HISS run on La₂NiZnSi₂ (space group Pmm2, #25), on the lattice of Y2NiZnSi2 finished: calculated band gap = 0.00 eV